Within LDA, U2AsN2 (space group P-3m1) (remark: doubtful) is found to have a volume of the unit cell of 79.78 Å³ and a number of formula units Z of 1.
Within HSE06, AlNaTe2 (space group Pna2_1, #33) is found to have a unit cell volume (Z = 4) of 554.6 Å³.
Within PET-MAD-S 1.6 (machine-learned potential), Sr2NaLaIr (space group P4/mmm) is found to have a conventional cell volume of 197.1 Å³ and a number of formula units Z of 1.
AgH (silver hydride) (space group F-43m, #216) was studied in r2SCAN+rVV10, where its volume of the conventional unit cell (Z = 4) equals 89.28 Å³.
Within r2SCAN+rVV10, ZnTe (zinc telluride) (space group P-3m1, #164) is found to have a unit cell volume (Z = 2) of 113.0 Å³.
TiAu2 (space group I4/mmm) was studied in r2SCAN+rVV10, where its volume of the conventional unit cell (Z = 2) equals 99.87 Å³.
orthorhombic perovskite magnesium titanate (space group Pnma, #62) was studied in r2SCAN, where its cell volume V (Z = 4) equals 196.6 Å³.
AlZnNb4N2 (space group P-6m2, #187) was studied in PBEsol, where its unit cell volume (Z = 1) equals 111.4 Å³ and its volume per atom equals 13.93 Å³.
Within r2SCAN, ScF3 (scandium fluoride) (space group Pnma, #62) is found to have a unit cell volume (16 atoms) of 170.1 Å³ and a volume per atom of 10.63 Å³.
RuW4Ta5 (space group P4/mmm, #123) was studied in r2SCAN, where its unit cell volume (10 atoms) equals 165.8 Å³.
Within PBE, GeTa2C2Sn (space group P3m1) is found to have a cell volume V (6 atoms) of 104.2 Å³.
Ti2NiHfSi4 (space group Pm, #6) was studied in r2SCAN+SOC, where its volume of the unit cell equals 121.5 Å³ and its number of formula units Z equals 1.
BaCo2P2O8 (space group R-3, #148) was studied in r2SCAN+U, where its conventional cell volume (hexagonal axes) equals 475.8 Å³ and its number of formula units Z equals 3.
TiSe2 (titanium diselenide) (space group Fd-3m, #227) was studied in HSE06, where its unit-cell volume equals 1075 Å³ and its number of atoms in the cell equals 48.
Cd4S3Se (space group Pm, #6) was studied in PBEsol+D3(BJ), where its cell volume V equals 392.9 Å³ and its number of formula units Z equals 2.
Within HSE06, PbO (space group Im-3) is found to have a cell volume (Z = 24) of 1368 Å³.
Zn8Hf9N18 (space group P3m1) was studied in r2SCAN, where its cell volume equals 433.7 Å³ and its number of atoms in the cell equals 35.
Within r2SCAN, Al7Ir4Ca3 (space group C2/m, #12) is found to have a unit cell volume (Z = 2) of 510.4 Å³.
Within PBEsol, SrZnGa (space group Imm2) is found to have a volume of the unit cell (12 atoms) of 272.5 Å³.
Within r2SCAN, Ni5La2B4 (space group C2/m, #12) is found to have a cell volume V of 277.9 Å³ and a number of formula units Z of 2.
Within revPBE0, Cu2NiZrO4 (space group P2/m) is found to have a cell volume (8 atoms) of 101.6 Å³.
Within SevenNet-0 (machine-learned potential), BaO (barium oxide) (space group P4_2/mnm, #136) is found to have a cell volume (Z = 4) of 225.5 Å³.
NaKSe3 (space group Cmc2_1, #36) was studied in PBE, where its cell volume V (20 atoms) equals 574.4 Å³.
Sc2SiGeO7 (space group Imma, #74) was studied in r2SCAN, where its unit cell volume equals 424.0 Å³ and its number of atoms in the cell equals 44.